Computed values

Formula & Symmetry & Functional & Result \\
\hline
Na$_{3}$CrTi$_{2}$S$_{6}$ & C2/m & r²SCAN & energy above the convex hull 15 meV/atom; cohesive energy (E$_{coh}$) 4.29 eV/atom; electronic DOS g(E$_{F}$) 0.31 per eV per atom; bare linear specific-heat coefficient γ$_{b}$ 8.6 mJ/(mol K²); D$_{calc}$ 3.12 g/cm3 \\
Cu$_{2}$ZrTeSeS & C2/m & r²SCAN & energy above the convex hull 76 meV/atom; cohesive energy (E$_{coh}$) 4.34 eV/atom; electronic DOS g(E$_{F}$) 0.04 per eV per atom; bare linear specific-heat coefficient γ$_{b}$ 0.60 mJ/(mol K²); D$_{calc}$ 5.96 g/cm3; SOC-corrected formation energy -0.803 eV/atom \\